DFT results

Crystal, Symmetry, Case, Theory, Result, experiment
hauerite (MnS2), Pa-3, -, r2SCAN0, bulk modulus 70 GPa, "bulk modulus 76 GPa (hauerite, powder, isothermal, static compression)"
C₈H₁₆Cl₂O₄Pu, P1̄, -, HSE, calculated smallest valence-to-conduction band separation at the same k-point 2.74 eV, -
AlZr, P3̄m1, -, AM05, atomic volume 19.8 Å³ per atom, -
Zr₄PdAu, P4/mmm, "(110) facet, 7.0 Å film", r²SCAN, mean nearest-neighbour distance 2.849 Å; slab thickness d between the centres of the outermost atoms 4.562 Å; shortest nearest-neighbor distance 2.807 Å, -
ordered Mg₀.₅Hg₀.₅Se, P3m1, -, r2SCAN+rVV10, average on-site force constant of Mg 93 N/m; average on-site force constant of Hg 72 N/m; average on-site force constant of Se 109 N/m, -
LaMn₉Si₄, I4/mcm, -, r²SCAN, number of 3p electrons per silicon atom in filled states 3.3; normalized first moment of the occupied Si 3p projected density of states about EF -3.78 eV, -
TeBrO3F5, P21/c, -, r2SCAN+rVV10, ΔHf -1.25 eV atom⁻¹, -
HfTa₅N₃, Cm, -, "r2SCAN, intrinsic part, bands filled at 300 K", spin-Hall conductivity (SHC) at the r²SCAN level -301 ħ/e S/cm; SHC for spin along the spin-current direction (r2SCAN) 289 ħ/e S/cm, -
orthorhombic calcium zirconate, -, Li at the Ca position (Li_{Ca}), DD-RSH-CAM, "E_ZPL (electron capture, initial charge 0) 5.15 eV; Franck–Condon shift for electron capture at charge 0 1.60 eV; mean phonon energy ħω for electron capture at q = 0 50 meV; lower-bound estimate of the Huang–Rhys parameter S for electron trapping in charge state 0 31.8; classical barrier for electron capture by multiphonon emission at a center of charge 0 1.97 eV; peak emission energy Eem for electron capture at charge 0 (if radiative) 3.55 eV", -
Zr₅NbBC₄, C2/m, -, MACE-MPA-0 (machine-learned potential), bulk modulus 218 GPa, -
Fe₂Rh₅Al, Pbam, -, r²SCAN, magnetisation μ0M 1.04 T; spin polarisation at the Fermi level 10 %, -
TiVRh, P2/c, -1.5% biaxial strain in the (001) plane, r²SCAN, maximum first-shell bond length around vanadium 3.217 Å; strain perpendicular to the (001) plane 1.686 %, -
NiPtBi₂, P3̄m1, "(101̄0) facet, 11.1 Å film", r²SCAN, electron work function 4.20 eV, -
TaW₂N₅, Pca2₁, -, r²SCAN, atomic volume 11.7 Å³ per atom, -
Fe₃Ni, P2/m, -1% uniaxial strain along [100], PBEsol+DMFT, max. long-lived d moment (PM state) 1.867 Bohr magnetons; maximum equal-time d-shell moment 2.388 Bohr magnetons, -
TiSiP, P4/nmm, -, DFT-LDA, ΔHf -0.80 eV atom⁻¹, -